DFT results

Within SevenNet-0 (machine-learned potential), Y2AsTe (space group R3m) is found to have a conventional cell volume (hexagonal axes, Z = 3) of 328.6 Å³. Within DFT (LDA), Bi3O4Cl (space group P4/mmm, tetragonal) is found to have a conventional cell volume of 132.6 Å³ and a number of atoms in the cell of 8. Within DFT-PBEsol, HfCo4Zn2Ge (space group P4/mmm, tetragonal) is found to have a conventional cell volume (8 atoms) of 97.12 Å³. Within MACE-MPA-0 (machine-learned potential), RbAuS2O8 (space group P-1, triclinic) is found to have a conventional cell volume of 198.4 Å³, a number of atoms in the cell of 12 and a volume per atom of 16.53 Å³.